r2SCAN run on W2MoTc (Fm-3m, #225) finished: magnetic moment = 0.00 μB/formula unit
AM05 run on CoSnBr6 (R-3, #148) (remark: another spin order may be lower) finished: magnetic moment = 3.00 μB/formula unit
HSE06 run on InGaAl2N4 (Pm) finished: magnetic moment = 0.00 μB/formula unit
HSE06 run on Cr2TaNbC4 (Cmmm) (remark: another spin order may be lower) finished: magnetic moment = 5.17 μB/formula unit
r2SCAN run on Sr2Cu3Sn5 (Ibam, #72) finished: magnetic moment = 0.00 μB/formula unit
r2SCAN run on Y4GaN3 (P63/mmc) finished: magnetic moment = 0.00 μB/formula unit
r2SCAN run on Na3HSe2 (R3c) finished: magnetic moment = 0.00 μB/formula unit
HSEsol run on Ti3MoS4Se2Te2 (Cm) (remark: another spin order may be lower) finished: magnetic moment = 2.00 μB/formula unit